When rhombohedral Pt2Te3 (R-3m) is calculated with PBE+D3(BJ), the unit-cell volume (hexagonal axes) is 698.4 Å³ and the number of formula units Z is 6.
We ran MACE-MPA-0 (machine-learned potential) on monoclinic GeC2O6 (C2) and found that its cell volume (Z = 2) is 173.0 Å³.
When rhombohedral Bi2RuLaO6 (R3) is calculated with MACE-MPA-0 (machine-learned potential), the volume of the unit cell (hexagonal axes) is 460.7 Å³ and the number of formula units Z is 3.
We ran DFT-r2SCAN on tetragonal LaPtGa2Si (I4mm) and found that its cell volume V (10 atoms) is 195.1 Å³ and its volume per atom is 19.51 Å³.
When CuGaAlF7 (Cc) is calculated with r²SCAN+D4, the volume of the conventional unit cell is 478.8 Å³, the number of atoms in the cell is 40 and the volume per atom is 11.97 Å³.
We ran DFT-r2SCAN on La3LuSe6 (Pnnm) and found that its cell volume V is 1097 Å³ and its number of atoms in the cell is 40.
When Zr2Nb2MoAl (C2/m) is calculated with DFT-r2SCAN, the volume of the conventional unit cell (Z = 2) is 228.4 Å³.
We ran AM05 on orthorhombic Sc2Co3Ir3B4 (Cmmm) and found that its cell volume is 274.6 Å³ and its number of atoms in the cell is 24.
We ran DFT-PBEsol on tetragonal BaAg2SiS4 (I-42m) and found that its volume of the conventional unit cell (16 atoms) is 354.3 Å³.
When In2Ga2S3Se (Cm) is calculated with SevenNet-0+D3(BJ) (machine-learned potential), the unit cell volume is 395.8 Å³ and the number of formula units Z is 2.
We ran r²SCAN+rVV10 on vacancy-ordered double perovskite Cs2PdI6 and found that its unit cell volume (36 atoms) is 1438 Å³.
We ran DFT-r2SCAN on tetragonal CaB2C2 (P4/mbm) and found that its cell volume (10 atoms) is 106.6 Å³.
When Ni2Cu3 (R-3m) is calculated with DFT-PBEsol, the unit cell volume (hexagonal axes, 15 atoms) is 163.6 Å³ and the volume per atom is 10.91 Å³.
When YScTa2Ir4Sb4 (Pm) is calculated with PET-OMAD-S (machine-learned potential), the unit cell volume is 247.1 Å³, the number of atoms in the cell is 12 and the volume per atom is 20.59 Å³.
When monoclinic CrIrBr6 (C2) is calculated with r²SCAN+U+rVV10, the unit cell volume (16 atoms) is 421.4 Å³.
We ran DFT-HSE06 on inverse spinel Mg2SnO4 (Imma) and found that its cell volume is 322.3 Å³ and its number of atoms in the cell is 28.